DFT results

monoclinic Ba4PtSBr2 (P2/m) / r2SCAN+rVV10 / energy above the ground-state hull: 31 meV/atom / cohesive energy: 4.43 eV per atom / density of states at the Fermi level: 0.38 per eV per atom / bare electronic specific heat coefficient γ: 7.12 mJ/(mol K²) / mass per unit volume: 5.48 g/cm3 / formation energy per atom including spin-orbit coupling: -1.784 eV per atom
rhombohedral CaNbN2 (R-3m) / r²SCAN / energy above the ground-state hull: 19 meV/atom / cohesive energy: 5.90 eV per atom / density of states at the Fermi level: 0.41 per eV per atom / bare electronic specific heat coefficient γ: 3.84 mJ/(mol K²) / mass per unit volume: 5.53 g/cm3
Pd5AuAl (P4/mmm) / r²SCAN / energy above the ground-state hull: 81 meV/atom / cohesive energy: 4.27 eV per atom / density of states at the Fermi level: 0.45 per eV per atom / bare electronic specific heat coefficient γ: 7.49 mJ/(mol K²) / mass per unit volume: 11.37 g/cm3 / formation energy per atom including spin-orbit coupling: -0.337 eV per atom
NbRh2Pd2 (Cmcm) / r²SCAN / energy above the ground-state hull: 54 meV/atom / cohesive energy: 5.51 eV per atom / density of states at the Fermi level: 0.73 per eV per atom / bare electronic specific heat coefficient γ: 8.65 mJ/(mol K²) / mass per unit volume: 11.46 g/cm3
Zn4InGa (F-43m) / r²SCAN / energy above the ground-state hull: 120 meV/atom / cohesive energy: 1.74 eV per atom / density of states at the Fermi level: 0.32 per eV per atom / bare electronic specific heat coefficient γ: 4.56 mJ/(mol K²) / mass per unit volume: 7.24 g/cm3
monoclinic Ag2TaF8 (C2/m) / r2SCAN+rVV10 / energy above the ground-state hull: 41 meV/atom / cohesive energy: 4.47 eV per atom / density of states at the Fermi level: 0.11 per eV per atom / bare electronic specific heat coefficient γ: 2.9 mJ/(mol K²) / mass per unit volume: 5.80 g/cm3 / formation energy per atom including spin-orbit coupling: -2.487 eV per atom
PtRuO4 (Cmmm) / r²SCAN / energy above the ground-state hull: 7 meV/atom / cohesive energy: 4.81 eV per atom / density of states at the Fermi level: 0.06 per eV per atom / bare electronic specific heat coefficient γ: 0.78 mJ/(mol K²) / mass per unit volume: 9.30 g/cm3 / formation energy per atom including spin-orbit coupling: -0.940 eV per atom
MgCo8 (I4/mmm) / r²SCAN / energy above the ground-state hull: 74 meV/atom / cohesive energy: 4.32 eV per atom / density of states at the Fermi level: 0.60 per eV per atom / bare electronic specific heat coefficient γ: 12.78 mJ/(mol K²) / mass per unit volume: 8.02 g/cm3
orthorhombic YCoAg (Cmcm) / r²SCAN / energy above the ground-state hull: 76 meV/atom / cohesive energy: 4.07 eV per atom / density of states at the Fermi level: 0.60 per eV per atom / bare electronic specific heat coefficient γ: 4.26 mJ/(mol K²) / mass per unit volume: 7.20 g/cm3
tetragonal HfFeGe (I4/mmm) / r²SCAN / energy above the ground-state hull: 9 meV/atom / cohesive energy: 5.52 eV per atom / density of states at the Fermi level: 0.48 per eV per atom / bare electronic specific heat coefficient γ: 3.39 mJ/(mol K²) / mass per unit volume: 10.63 g/cm3 / formation energy per atom including spin-orbit coupling: -0.548 eV per atom
monoclinic Ba2Pt6SiSb (C2/m) / r²SCAN / energy above the ground-state hull: 39 meV/atom / cohesive energy: 5.34 eV per atom / density of states at the Fermi level: 0.35 per eV per atom / bare electronic specific heat coefficient γ: 8.2 mJ/(mol K²) / mass per unit volume: 11.76 g/cm3 / formation energy per atom including spin-orbit coupling: -0.758 eV per atom
tetragonal UCoAs2 (P4/nmm) / r²SCAN / energy above the ground-state hull: 0.0 meV/atom / cohesive energy: 4.70 eV per atom / density of states at the Fermi level: 0.56 per eV per atom / bare electronic specific heat coefficient γ: 5.32 mJ/(mol K²) / mass per unit volume: 10.23 g/cm3 / formation energy per atom including spin-orbit coupling: -0.724 eV per atom
NbIr6Al5 (Immm) / r²SCAN / energy above the ground-state hull: 93 meV/atom / cohesive energy: 6.50 eV per atom / density of states at the Fermi level: 0.24 per eV per atom / bare electronic specific heat coefficient γ: 6.7 mJ/(mol K²) / mass per unit volume: 13.59 g/cm3 / formation energy per atom including spin-orbit coupling: -0.878 eV per atom
cubic PdP3 (Im-3) / r²SCAN / energy above the ground-state hull: 81 meV/atom / cohesive energy: 3.86 eV per atom / density of states at the Fermi level: 0.48 per eV per atom / bare electronic specific heat coefficient γ: 4.48 mJ/(mol K²) / mass per unit volume: 4.84 g/cm3; vs lab value: density = 5.787 g/cm³ (x-ray)
trigonal La2Pd4GaSn (P-3m1) / r²SCAN / energy above the ground-state hull: 48 meV/atom / cohesive energy: 4.65 eV per atom / density of states at the Fermi level: 0.58 per eV per atom / bare electronic specific heat coefficient γ: 10.88 mJ/(mol K²) / mass per unit volume: 8.65 g/cm3 / formation energy per atom including spin-orbit coupling: -0.857 eV per atom
orthorhombic ZrTiRu (Cmcm) / r²SCAN / energy above the ground-state hull: 51 meV/atom / cohesive energy: 6.07 eV per atom / density of states at the Fermi level: 0.75 per eV per atom / bare electronic specific heat coefficient γ: 5.31 mJ/(mol K²) / mass per unit volume: 7.71 g/cm3
monoclinic NiPt3Si4 (P21/m) / r²SCAN / energy above the ground-state hull: 5 meV/atom / cohesive energy: 5.68 eV per atom / density of states at the Fermi level: 0.25 per eV per atom / bare electronic specific heat coefficient γ: 4.72 mJ/(mol K²) / mass per unit volume: 10.97 g/cm3 / formation energy per atom including spin-orbit coupling: -0.618 eV per atom
orthorhombic CaCoSn2 (Cmcm) / r²SCAN / energy above the ground-state hull: 105 meV/atom / cohesive energy: 3.64 eV per atom / density of states at the Fermi level: 0.40 per eV per atom / bare electronic specific heat coefficient γ: 3.76 mJ/(mol K²) / mass per unit volume: 6.57 g/cm3 / formation energy per atom including spin-orbit coupling: -0.306 eV per atom
rhombohedral Ni2ZnGa4 (R-3m) / r²SCAN / energy above the ground-state hull: 93 meV/atom / cohesive energy: 3.39 eV per atom / density of states at the Fermi level: 0.40 per eV per atom / bare electronic specific heat coefficient γ: 6.65 mJ/(mol K²) / mass per unit volume: 7.05 g/cm3
orthorhombic Y2Au (Pnma) / r²SCAN / energy above the ground-state hull: 0.0 meV/atom / cohesive energy: 4.60 eV per atom / density of states at the Fermi level: 0.84 per eV per atom / bare electronic specific heat coefficient γ: 5.94 mJ/(mol K²) / mass per unit volume: 7.85 g/cm3 / formation energy per atom including spin-orbit coupling: -0.747 eV per atom
Fe4Ni (Fmmm) / r²SCAN / energy above the ground-state hull: 36 meV/atom / cohesive energy: 4.68 eV per atom / density of states at the Fermi level: 0.77 per eV per atom / bare electronic specific heat coefficient γ: 9.15 mJ/(mol K²) / mass per unit volume: 8.13 g/cm3
Ba4PdPtCl2 (P2/m) / r2SCAN+rVV10 / energy above the ground-state hull: 28 meV/atom / cohesive energy: 4.26 eV per atom / density of states at the Fermi level: 0.62 per eV per atom / bare electronic specific heat coefficient γ: 11.76 mJ/(mol K²) / mass per unit volume: 5.66 g/cm3 / formation energy per atom including spin-orbit coupling: -1.481 eV per atom
rhombohedral NaNi(NO3)2 (R-3) / r2SCAN+U / energy above the ground-state hull: 163 meV/atom / density of states at the Fermi level: 0.28 per eV per atom / bare electronic specific heat coefficient γ: 6.7 mJ/(mol K²) / mass per unit volume: 3.24 g/cm3
rhombohedral Ti4Co3Pd (R-3m) / r²SCAN / energy above the ground-state hull: 60 meV/atom / cohesive energy: 5.01 eV per atom / density of states at the Fermi level: 0.99 per eV per atom / bare electronic specific heat coefficient γ: 18.64 mJ/(mol K²) / mass per unit volume: 7.01 g/cm3
Mg2Ni3Ga2 (R-3m) / r²SCAN / energy above the ground-state hull: 109 meV/atom / cohesive energy: 3.55 eV per atom / density of states at the Fermi level: 0.36 per eV per atom / bare electronic specific heat coefficient γ: 6.02 mJ/(mol K²) / mass per unit volume: 6.14 g/cm3
tetragonal CoZnAs (P4/nmm) / r²SCAN / energy above the ground-state hull: 33 meV/atom / cohesive energy: 3.17 eV per atom / density of states at the Fermi level: 0.36 per eV per atom / bare electronic specific heat coefficient γ: 2.55 mJ/(mol K²) / mass per unit volume: 7.81 g/cm3
La2Rh2Sn3 (C2/m) / r²SCAN / energy above the ground-state hull: 105 meV/atom / cohesive energy: 4.85 eV per atom / density of states at the Fermi level: 0.62 per eV per atom / bare electronic specific heat coefficient γ: 10.29 mJ/(mol K²) / mass per unit volume: 8.48 g/cm3 / formation energy per atom including spin-orbit coupling: -0.778 eV per atom
monoclinic La4IrPdTe2 (P2/m) / r2SCAN+rVV10 / energy above the ground-state hull: 56 meV/atom / cohesive energy: 5.53 eV per atom / density of states at the Fermi level: 0.76 per eV per atom / bare electronic specific heat coefficient γ: 14.32 mJ/(mol K²) / mass per unit volume: 7.55 g/cm3 / formation energy per atom including spin-orbit coupling: -1.272 eV per atom
Sc2Rh5SnB2 (P4/mbm) / r²SCAN / energy above the ground-state hull: 0.0 meV/atom / cohesive energy: 5.99 eV per atom / density of states at the Fermi level: 0.20 per eV per atom / bare electronic specific heat coefficient γ: 4.7 mJ/(mol K²) / mass per unit volume: 8.96 g/cm3 / formation energy per atom including spin-orbit coupling: -0.898 eV per atom
orthorhombic PdPtZn (Cmcm) / r²SCAN / energy above the ground-state hull: 7 meV/atom / cohesive energy: 4.21 eV per atom / density of states at the Fermi level: 0.41 per eV per atom / bare electronic specific heat coefficient γ: 2.88 mJ/(mol K²) / mass per unit volume: 14.15 g/cm3 / formation energy per atom including spin-orbit coupling: -0.441 eV per atom
orthorhombic Sc5CoAg2 (Pbam) / r²SCAN / energy above the ground-state hull: 47 meV/atom / cohesive energy: 4.01 eV per atom / density of states at the Fermi level: 0.80 per eV per atom / bare electronic specific heat coefficient γ: 15.12 mJ/(mol K²) / mass per unit volume: 5.18 g/cm3
hexagonal CaCuSb (P-6m2) / r²SCAN / energy above the ground-state hull: 18 meV/atom / cohesive energy: 3.61 eV per atom / density of states at the Fermi level: 0.15 per eV per atom / bare electronic specific heat coefficient γ: 1.05 mJ/(mol K²) / mass per unit volume: 5.30 g/cm3 / formation energy per atom including spin-orbit coupling: -0.772 eV per atom